compound; space group; functional; result
indium(II) telluride; P6₃/mmc, no. 194; PBE+D3; unit cell volume (8 atoms) 291.2 Å³
Si₂STe₃; Cm, no. 8; r2SCAN+rVV10; "unit cell volume 394.9 Å³; number of formula units Z 2"